Calculated properties

[PBE+U] trigonal LiPdVF6 (space group P-31c, trigonal): volume of the conventional unit cell = 219.8 Å³, number of formula units Z = 2, volume per atom = 12.21 Å³
[PET-MAD-S 1.6+D3(BJ) (machine-learned potential)] monoclinic Po6Bi2As4Se3 (space group C2/m, monoclinic): cell volume = 897.9 Å³, number of formula units Z = 2, volume per atom = 29.93 Å³
[r2SCAN+D3(BJ)] CaAl2Si2-type BaMg2As2: unit cell volume (Z = 1) = 132.3 Å³
[MACE-MPA-0 (machine-learned potential)] tetragonal AuAlTeSe (space group P4mm, tetragonal): cell volume = 187.3 Å³, number of formula units Z = 2, volume per atom = 23.42 Å³